- AgZn2InS4 [I-42m]: r2SCAN electron Fröhlich coupling constant 0.455, electron polaron binding energy Ep 17 meV, electron-polaron mass m_pol 0.19 m_0, αh 0.956, hole-polaron binding energy Eb 37 meV, h⁺ polaron eff. mass 0.86 m_0
- La3Pd6Zn2 [Im-3m, no. 229]: r2SCAN number of electrons in occupied 5d states per La atom 2.2, centroid of the occupied La 5d PDOS (EF = 0) -2.43 eV, number of electrons in occupied 4f states per La atom 0.2, centroid of the occupied La 4f PDOS (EF = 0) -2.54 eV, number of electrons in occupied 4d states per Pd atom 9.3, centroid of the occupied Pd 4d PDOS (EF = 0) -3.16 eV
- ScCu6Si2 [P4/mmm, no. 123], neutral Si antisite on the Cu site (Si_Cu) (12-fold site), calculated in a cell of 36 atoms: r2SCAN mean radial displacement of the defect's first coordination shell (positive outward) -0.015 angstrom, maximum change in position of a host atom 0.035 angstrom
- TiRh2Cu [P4/mmm, no. 123]: r2SCAN plasma energy ħω_p 4.01 eV, rms Fermi velocity ⟨v_F²⟩^(1/2) 2.79 ×10⁵ m/s, product of electrical resistivity ρ and carrier mean free path λ 9.97 ×10⁻¹⁶ Ω m², ħω_p,min 3.26 eV, maximum Drude plasma frequency 4.33 eV, resistivity × MFP along the best axis 8.39 ×10⁻¹⁶ Ω m²
- stillwellite-type SrBPO5, negative charge carriers (e⁻): HSE06 + spin-orbit coupling maximum PF/τ at 300 K 2.9 ×10¹⁰ W/(m K² s), maximum PF/τ at 600 K 8.0 ×10¹⁰ W/(m K² s), maximum PF/τ at 900 K 14 ×10¹⁰ W/(m K² s)
- Sn3BiSbSe6 [P312, no. 149]: LDA mean density of states in a window of roughly ±0.4 eV centred on EF 0.177 states/eV per atom, isotropic shear modulus μ (Hill approximation) 20.53 GPa, E_VRH 53.35 GPa, highest Gamma-point phonon wavenumber of the calculated cell 169.0 1/cm, Hill-averaged Poisson ratio 0.299, isotropic aggregate VP 3.360 km/s
- NaSnF5 [C2/c, no. 15]: r2SCAN number of electrons in occupied 5s states per Sn atom 0.5, centre of gravity of the occupied Sn 5s states with respect to the top of the valence band -5.52 eV, number of electrons in occupied 5p states per Sn atom 0.6, centre of gravity of the occupied Sn 5p states with respect to the top of the valence band -2.99 eV, number of electrons in occupied 2p states per F atom 5.6, centre of gravity of the occupied F 2p states with respect to the top of the valence band -1.43 eV
- SrNdCuSe2S [Cmcm]: r²SCAN shifted to the HSE06 gap long-wavelength index of refraction 2.55, electronic part of the relative permittivity (εel) 6.51, refractive index n (λ = 589 nm) 2.77, Δn(λ → ∞) 0.075, optical birefringence at 589 nm 0.078, direct absorption onset at α = 1 μm⁻¹ 2.47 eV
- La6CoRu [R-3]: r2SCAN shear modulus 12.3 GPa, elastic modulus 32.9 GPa, Poisson's ratio (μ) 0.33, calculated density 6.12 g/cm³, bulk modulus −V(∂P/∂V) 33.0 GPa, universal anisotropic index 0.67
- BaGa2Te4 [Cccm], electrons: HSE06 + spin-orbit coupling thermopower at 300 K for a doping level of 1e+18 cm⁻³ -317 μV/K, thermopower at 300 K for a doping level of 1e+19 cm⁻³ -138 μV/K, thermopower at 300 K for a doping level of 1e+20 cm⁻³ -37 μV/K
- Pt6Cu2B [Fm-3m, no. 225]: r2SCAN compression modulus 228 GPa
- MgCd3TeS3 [P3m1, no. 156]: HSE06 calculated band gap Eg 0.92 eV
- BaLa2O4 [Cmcm, no. 63], absolute temperature 300 K: r2SCAN phonon thermal conductivity along the a axis 4.7 W/m·K, LTC along the b-axis 2.9 W/m·K, κL,c 2.4 W/m·K
- CdPtSn2O6 [Cmmm, no. 65], at a pressure of 3 GPa: r2SCAN softest optical mode frequency at q = 0 (negative if unstable) 69.06 1/cm
- Li2TeO3 [C2/c, no. 15]: r²SCAN+rVV10 electron effective mass 2.10 m_0
- BaAu2O4 [I41/a, no. 88], free holes: r²SCAN + spin-orbit coupling (remark: The holes are so heavy that they may hop rather than move in bands, which the calculation assumes) thermopower at 900 K for a doping level of 1e+18 cm⁻³ 864 μV/K, thermopower at 900 K for a doping level of 1e+19 cm⁻³ 667 μV/K, thermopower at 900 K for a doping level of 1e+20 cm⁻³ 469 μV/K, thermopower at 900 K for a doping level of 1e+21 cm⁻³ 272 μV/K
- Ni2Zn3In [P6/mmm, no. 191]: r2SCAN number of electrons in occupied 5p states per In atom 2.9, centroid of the occupied In 5p PDOS (EF = 0) -3.57 eV
- YCl3 [C2/m, no. 12]: MS2 enthalpy of formation -2.46 eV atom⁻¹; vs experiment: formation enthalpy -1000 kJ/mol, or -2.591 eV/atom (monoclinic, 298 K)
- PtMo2Se4Te2 [P-6m2, no. 187]: r²SCAN+D3(BJ) mean density of states in a window of roughly ±0.2 eV centred on EF 0.240 states/eV per atom
- Ba8Al10O5(BO3)12 [P-1], Be on B's site, site 2i at 0.32 0.15 0.09, in the growth that favours it most: r²SCAN with HSE06 band edges (remark: further charges may be stable) midgap formation energy 0.56 eV
- TiTe2 [R-3m, no. 166]: r²SCAN+rVV10 EFG Vzz (Ti) -3.00 ×10²¹ V/m², Ti quadrupolar asymmetry parameter ηQ 0.00, Ti quadrupolar coupling constant CQ (absolute value) 17.9 MHz, highest ν_NQR(Ti) 3.84 MHz, EFG Vzz (Te) -12.3 ×10²¹ V/m², Te quadrupolar asymmetry parameter ηQ 0.01
- V12FeGa3 [Pmmm, no. 47]: r²SCAN+DMFT at 600 K with a fixed double counting, paramagnetic DMFT gap in the paramagnetic phase 0.0 eV, DMFT mass renormalization 1.29, Sommerfeld coefficient γ per formula unit from DMFT 54.8 mJ/(mol K²), largest instantaneous local magnetic moment along one axis from DMFT 1.87 μB, largest long-lived local moment along one axis in paramagnetic DMFT 0.28 μB
- LaSb gate electrode on amorphous SiO2: r²SCAN with HSE06 band edges (remark: a learned potential made the glass; doubtful) hole Schottky barrier 6.12 eV
- Sr2Pd3CuAl4 [P-4m2, no. 115]: r2SCAN EFG Vzz (Sr) 1.84 ×10²¹ V/m², Sr quadrupolar asymmetry parameter ηQ 0.07, Sr quadrupolar coupling constant CQ (absolute value) 13.6 MHz, highest ν_NQR(Sr) 2.26 MHz, EFG Vzz (Cu) 3.70 ×10²¹ V/m², Cu quadrupolar asymmetry parameter ηQ 0.00